Computed values

1. Ce3AmZr4O14 [R-3m]: r²SCAN+U (remark: One compound that might be among its lowest competing phases, Ce5Am11O24 (structure by analogy, space group P1, with 40 atoms in its primitive cell), went uncalculated, so the energy above the hull may be too low) energy above hull 0.0 meV/atom
2. NbMoO4 [Cmmm]: r²SCAN+U energy above hull 13 meV/atom, density 5.85 g/cm³
3. AgTeO2(NO3) [Pbcn]: DFT (r2SCAN) energy above hull 15 meV/atom, cohesive energy 3.61 eV/atom, density 5.22 g/cm³, formation energy with spin-orbit coupling -0.582 eV/atom
4. K2NaTlBr6 [P21/c]: r²SCAN+rVV10 energy above hull 0.0 meV/atom, cohesive energy 2.82 eV/atom, density 4.14 g/cm³, formation energy with spin-orbit coupling -1.393 eV/atom
5. RbLiZrBr6 [P-31c]: r²SCAN+rVV10 energy above hull 46 meV/atom, cohesive energy 3.65 eV/atom, density 3.57 g/cm³
6. Tl2PbHfTe4 [C2/c]: r²SCAN+rVV10 energy above hull 0.0 meV/atom, cohesive energy 3.70 eV/atom, density 8.15 g/cm³, formation energy with spin-orbit coupling -0.578 eV/atom
7. La2Ti3O9 [P-1]: DFT (r2SCAN) energy above hull 46 meV/atom, cohesive energy 6.92 eV/atom, density 5.07 g/cm³
8. AgNi2F6 [P42/mnm]: r²SCAN+U energy above hull 43 meV/atom, density 5.14 g/cm³